Calculated properties

Task: estimate the r2SCAN meta-GGA result for Y2Pd (space group #62).
Answer: electrons per atom (filled shells, Y 4d) 2.0, band centre from the Fermi level (filled shells, Y 4d) -1.57 eV, electrons per atom (filled shells, Pd 4d) 9.2 and band centre from the Fermi level (filled shells, Pd 4d) -3.46 eV

Q: What does r2SCAN meta-GGA give for BaRuAl4 (space group #51)?
A: The electrons per atom (filled shells, Ba 5p) is 5.9, the band centre from the Fermi level (filled shells, Ba 5p) is -13.58 eV, the electrons per atom (filled shells, Ru 4d) is 7.8, the band centre from the Fermi level (filled shells, Ru 4d) is -2.42 eV, the electrons per atom (filled shells, Al 3p) is 2.2 and the band centre from the Fermi level (filled shells, Al 3p) is -2.98 eV.

Task: estimate the r2SCAN meta-GGA result for zinc silicate-V (space group #74).
Answer: electrons per atom (filled shells, Zn 3d) 9.9, band centre from the valence band top (filled shells, Zn 3d) -4.72 eV, electrons per atom (filled shells, Si 3p) 0.9, band centre from the valence band top (filled shells, Si 3p) -5.41 eV, electrons per atom (filled shells, O 2p) 5.3 and band centre from the valence band top (filled shells, O 2p) -3.68 eV

Q: What does r2SCAN meta-GGA give for HfCoIn (space group P-62m)?
A: The electrons per atom (filled shells, In 5p) is 2.5 and the band centre from the Fermi level (filled shells, In 5p) is -2.98 eV.

Task: estimate the r2SCAN+rVV10 result for C6H7BrO4 (space group #2).
Answer: electrons per atom (filled shells, Br 4p) 5.1 and band centre from the valence band top (filled shells, Br 4p) -1.10 eV

Q: What does r2SCAN meta-GGA give for Hf4SnPN2 (space group #187)?
A: The electrons per atom (filled shells, P 3p) is 3.7, the band centre from the Fermi level (filled shells, P 3p) is -3.94 eV, the electrons per atom (filled shells, N 2p) is 4.0 and the band centre from the Fermi level (filled shells, N 2p) is -5.98 eV.

Task: estimate the r2SCAN meta-GGA result for LaYSi (space group #139).
Answer: electrons per atom (filled shells, Si 3p) 3.1 and band centre from the Fermi level (filled shells, Si 3p) -1.80 eV

Task: estimate the r2SCAN+rVV10 result for C18H16MnN5O4 (space group #2).
Answer: electrons per atom (filled shells, Mn 3d) 5.0, band centre from the valence band top (filled shells, Mn 3d) -3.24 eV, electrons per atom (filled shells, C 2p) 2.7, band centre from the valence band top (filled shells, C 2p) -5.80 eV, electrons per atom (filled shells, O 2p) 4.4 and band centre from the valence band top (filled shells, O 2p) -5.13 eV

Q: What does r2SCAN meta-GGA give for Hf2Al3Ge2 (space group #12)?
A: The electrons per atom (filled shells, Ge 4p) is 2.8 and the band centre from the Fermi level (filled shells, Ge 4p) is -3.39 eV.

Task: estimate the r2SCAN meta-GGA result for YMgIn (space group P63/mmc).
Answer: electrons per atom (filled shells, Y 4d) 2.2, band centre from the Fermi level (filled shells, Y 4d) -1.46 eV, electrons per atom (filled shells, In 5s) 1.3, band centre from the Fermi level (filled shells, In 5s) -5.68 eV, electrons per atom (filled shells, In 5p) 3.1 and band centre from the Fermi level (filled shells, In 5p) -1.69 eV

Task: estimate the r2SCAN meta-GGA result for sodium gallium hydride (NaGaH4) (space group #63).
Answer: electrons per atom (filled shells, Ga 4s) 0.9, band centre from the valence band top (filled shells, Ga 4s) -5.52 eV, electrons per atom (filled shells, Ga 4p) 2.1, band centre from the valence band top (filled shells, Ga 4p) -1.00 eV, electrons per atom (filled shells, H 1s) 1.2 and band centre from the valence band top (filled shells, H 1s) -1.62 eV

Q: What does r2SCAN+rVV10 give for C5H6N3NaO7 (space group P21/m)?
A: The electrons per atom (filled shells, H 1s) is 0.4 and the band centre from the valence band top (filled shells, H 1s) is -6.13 eV.